{"formula": "ScZrMn3Co", "sg": "Cmc21", "xc": "DFT-r2SCAN", "remark": "the magnetic order is undecided", "magnetic moment per formula unit [μB]": 2.51}
{"formula": "Y5AsP3", "sg": "Cm", "xc": "DFT-HSE06", "total spin moment [μB per formula unit]": 0.00}